Computed values

Ba₂Au₅Zn₃ (Ibam, no. 72) was studied in r2SCAN, where its magnetic moment equals 0.00 μB/formula unit.

Within r2SCAN+U, RbNiVO4 (R-3) is found to have a magnetic moment of 0.00 μB per formula unit.